Simulation summary

Crystal, Space group, Functional, Result
tetragonal Co₂BeGe₂, P4̄c2, r²SCAN, volume of the conventional unit cell (Z = 4) 240.2 Å³
rhombohedral Ni₂SbSe₃, R3̄m, r²SCAN+rVV10, cell volume (hexagonal axes) 699.5 Å³; number of atoms in the cell 36; volume per atom 19.43 Å³